r2SCAN predicts that mu-Nb₇Co₆ has a total spin moment of 0.00 μB per formula unit. r2SCAN predicts that Zn₂BeWN₄ in #7 has a net magnetic moment of 0.00 μB per formula unit. AM05 gives Ru5Co3 in Im-3m (remark: doubtful; another spin order may be lower) a magnetic moment of 3.14 μB per formula unit. r2SCAN gives Eu6ZnIn in P-6m2 (remark: another spin order may be lower) a net moment per formula unit of 45.88 μB. r2SCAN predicts that YCoRh in #74 has a total magnetic moment of 1.8 μB/formula unit. revTPSS gives Ba₂TiRuO₆ in #25 (remark: another spin order may be lower) a total magnetic moment per formula unit of 0.75 μ_B. r2SCAN predicts that La₂Sc₂O in #164 has a total spin moment of 0.00 μB per formula unit. r2SCAN predicts that rock salt magnesium selenide in #225 has a total magnetic moment of 0.00 μB per formula unit. r2SCAN gives PbSnO₄ in #65 a total magnetic moment of 0.00 μB per formula unit. LDA predicts that lithium titanium disulfide in #160 has a total magnetic moment per formula unit of 0.00 μB. r2SCAN gives Sc3CoAl4 in Im-3m (remark: another spin order may be lower) a total spin moment of 2.22 μB per formula unit. r2SCAN predicts that Sr₂Co₂SnO₇ in #113 has a magnetic moment of 0.00 μB/formula unit. r2SCAN gives LiSc(CO₃)₂ in #148 a magnetic moment per formula unit of 0.00 μB. r²SCAN+rVV10 predicts that CsTa₂₅Te₆Se₄ in #75 has a total spin moment of 0.00 μB per formula unit. r2SCAN gives EuErRuH₆ in #216 (remark: 4f moments left out) a magnetic moment per formula unit of 7.25 μB. r2SCAN predicts that ScVPt₂Sn₂ in #31 has a total magnetic moment per formula unit of 0.00 μ_B.